{"compound": "TiVB₃", "space_group": "Cmcm, No. 63", "method": "r2SCAN", "electric field gradient (EFG) Vzz at titanium nuclei [×10²¹ V/m²]": 1.40, "Ti-site field-gradient asymmetry parameter": 0.42, "size of the Ti NMR quadrupolar coupling CQ [MHz]": 8.36, "Ti NQR frequency ν_NQR (highest line) [MHz]": 1.76, "electric field gradient (EFG) Vzz at vanadium nuclei [×10²¹ V/m²]": -2.42, "V-site field-gradient asymmetry parameter": 1}
{"compound": "Hf₃Pt₁₂Cu", "space_group": "P4/mmm, No. 123", "method": "r2SCAN", "electric field gradient (EFG) Vzz at copper nuclei [×10²¹ V/m²]": 1.02, "Cu-site field-gradient asymmetry parameter": 0.00, "size of the Cu NMR quadrupolar coupling CQ [MHz]": 5.45, "Cu NQR frequency ν_NQR (highest line) [MHz]": 2.72}